Calculated properties

formula, symmetry, theory, remark, result
PtNi2Sn4, "R-3m, no. 166", r2SCAN, -, "unit cell volume (hexagonal axes, 21 atoms) 402.1 Å³; volume per atom 19.15 Å³"
Y3Ni2Ga7, Cmmm, r2SCAN, -, unit cell volume 438.0 Å³; number of atoms in the cell 24
zinc-blende cadmium selenide, "F-43m, no. 216", r2SCAN, -, unit cell volume (8 atoms) 231.8 Å³
InGaAl2P2Sb2, "P2, no. 3", PBEsol, -, unit cell volume 204.6 Å³; number of atoms in the cell 8
Bi2S2Te, "R3m, no. 160", optB88-vdW, -, "unit cell volume (hexagonal axes, 15 atoms) 444.4 Å³"
BAlNP, Pmc21, PBEsol, -, unit cell volume 85.10 Å³; number of atoms in the cell 8; volume per atom 10.64 Å³
ordered Hf0.25Zr0.75O2, "P-42m, no. 111", SevenNet-0 (machine-learned potential), -, unit cell volume 139.4 Å³; number of atoms in the cell 12
Rb2PbCl4, "C2/m, no. 12", PBEsol, -, unit cell volume (14 atoms) 444.1 Å³; volume per atom 31.72 Å³
Hf2SnGeO8, "Cmmm, no. 65", PET-OMAD-S (machine-learned potential), -, unit cell volume (24 atoms) 277.9 Å³
Pd3Sn, Pmmn, PET-MAD-S 1.6 (machine-learned potential), -, unit cell volume 128.9 Å³; number of formula units Z 2; volume per atom 16.11 Å³
Mn2Ru3, "Immm, no. 71", PET-OMat-S (machine-learned potential), not the ground state, unit cell volume (Z = 2) 130.4 Å³
imiterite (Ag2HgS2), P21/c, r²SCAN+rVV10, -, unit cell volume (10 atoms) 202.4 Å³; volume per atom 20.24 Å³
CrCoGa, "I4mm, no. 107", MACE-MPA-0 (machine-learned potential), -, unit cell volume (6 atoms) 71.37 Å³
NaZnSb (sodium zinc antimonide), "P-6m2, no. 187", HSEsol, -, unit cell volume (Z = 1) 81.24 Å³; volume per atom 27.08 Å³
Ba2In2O5 (barium indate), "P2_1/c, no. 14", SevenNet-l3i5 (machine-learned potential), -, unit cell volume 427.6 Å³; number of formula units Z 2
Y4AgHg2In, "R-3m, no. 166", PET-MAD-S 1.6 (machine-learned potential), -, unit cell volume (hexagonal axes) 607.2 Å³; number of atoms in the cell 24
Tl4TeO5, "P-1, no. 2", r2SCAN, -, unit cell volume (Z = 2) 374.6 Å³
Au4Pd4Ge, "I4/mmm, no. 139", HSE12s, -, unit cell volume (18 atoms) 294.2 Å³
Hf2ZrN4, "Fd-3m, no. 227", PBEsol, -, unit cell volume (56 atoms) 732.7 Å³
Mg2HfZn3, "P4/mmm, no. 123", PBEsol, -, unit cell volume (Z = 1) 102.3 Å³
Be2SnSiP4, "I-4, no. 82", r2SCAN, -, unit cell volume 291.8 Å³; number of atoms in the cell 16
Sr2BeAs2, "Cmc2_1, no. 36", r²SCAN+SOC, -, unit cell volume (20 atoms) 533.6 Å³; volume per atom 26.68 Å³
SrGdCu10, P6/mmm, PBE, -, unit cell volume (12 atoms) 189.2 Å³
BaSrAgBi, "F-43m, no. 216", AM05, -, unit cell volume 545.8 Å³; number of atoms in the cell 16
MgAg2Au, "F-43m, no. 216", r2SCAN, -, unit cell volume (16 atoms) 279.2 Å³
Li4SmDy3S8, "R-3m, no. 166", r2SCAN, -, unit cell volume (hexagonal axes) 990.2 Å³; number of formula units Z 3; volume per atom 20.63 Å³
YCBr, "C2/m, no. 12", r²SCAN+rVV10, -, unit cell volume 257.2 Å³; number of formula units Z 4; volume per atom 21.43 Å³
Nb2WCN2, "Pm, no. 6", r2SCAN, -, unit cell volume (6 atoms) 68.19 Å³
Cs2CdGe3S8, "P2_12_12_1, no. 19", BLYP, it relaxed far from the starting structure, unit cell volume (Z = 4) 1994 Å³
BP, Fmm2, optB88-vdW, -, unit cell volume 133.3 Å³; number of formula units Z 4
AgHgO2, "C2/m, no. 12", r2SCAN, -, unit cell volume (Z = 2) 121.8 Å³; volume per atom 15.22 Å³
Mg3HgTe2Se2, Cmm2, PET-OMat-S (machine-learned potential), -, unit cell volume 500.5 Å³; number of atoms in the cell 16